Computed values

Crystal, Symmetry, Functional, Result
MoCu3, Fm-3m, DFT-r2SCAN, unit-cell volume (16 atoms) 201.7 Å³
rhombohedral ScSbSe2Te, "R3m, No. 160", PBE+D3(BJ), "unit-cell volume (hexagonal axes, 15 atoms) 393.3 Å³"
monoclinic Ba3V4O13, "C2/c, No. 15", HSE06+D3, unit-cell volume 1306 Å³; number of formula units Z 4
orthorhombic Ba2Hf13O22, "Cmce, No. 64", DFT-PBEsol, unit-cell volume (148 atoms) 1913 Å³
A15 Ta3Au, -, PET-OMat-S (machine-learned potential), unit-cell volume (8 atoms) 143.4 Å³; volume per atom 17.93 Å³
orthorhombic Cs2MgICl3, "Immm, No. 71", DFT-HSE06, unit-cell volume 512.9 Å³; number of formula units Z 2
L11 PtAg, -, EAM (force field), "unit-cell volume (hexagonal axes, Z = 3) 91.87 Å³"
rhombohedral Ti2W2C3, "R-3m, No. 166", DFT-r2SCAN, "unit-cell volume (hexagonal axes, 21 atoms) 232.3 Å³; volume per atom 11.06 Å³"
cubic ScCuZnAl, "F-43m, No. 216", DFT (LDA), unit-cell volume (16 atoms) 230.7 Å³
Mo3Ru, Pm-3n, DFT (LDA), unit-cell volume (8 atoms) 117.5 Å³
NaSn2As2, R-3m, vdW-DF3-opt2, unit-cell volume (hexagonal axes) 389.8 Å³; number of atoms in the cell 15
AgCoS2, C2/m, optB88-vdW, unit-cell volume 139.5 Å³; number of formula units Z 2